Within PET-OMAD-S (machine-learned potential), B-type Sc2O3 in C2/m (-0.75% uniaxial strain along [001]) is found to have an energy relative to the unstrained cell of 0.578 meV/atom and a uniaxial stress, positive in tension of -2.261 GPa.
Within PET-OMAD-S (machine-learned potential), Nb2PtPd3 in Pmm2 (+1.5% biaxial strain in the (100) plane) is found to have an energy relative to the unstrained cell of 7.310 meV/atom and a mean in-plane stress, positive in tension of 5.072 GPa.
Within PET-OMat-S (machine-learned potential), 4H-Ge (-1.6% uniaxial strain parallel to [11-20]) is found to have an energy relative to the unstrained cell of 2.184 meV/atom and a uniaxial stress, positive in tension of -1.804 GPa.
the sodium scandium sulfide NaScS2 in R-3m, #166 (+3% uniaxial strain parallel to [11-20]) was studied in SevenNet-0+D3(BJ) (machine-learned potential), where its energy relative to the unstrained cell equals 4.471 meV/atom and its uniaxial stress, positive in tension equals 2.470 GPa.
CsLiGeF6 in P312, #149 (+3% (0001) biaxial strain) was studied in WC, where its energy relative to the unstrained cell equals 3.176 meV/atom and its mean in-plane stress, positive in tension equals 1.301 GPa.
RbLi2SbBr6 in R-3, #148 (+1.6% (0001) biaxial strain) was studied in vdW-DF-cx, where its energy relative to the unstrained cell equals 1.872 meV/atom and its mean in-plane stress, positive in tension equals 0.558 GPa.